Compound & Space group & Functional & Formation energy [eV/atom] \\
\hline
KCaSbCl6 & P312 & DFT-HSE06 & -1.72 \\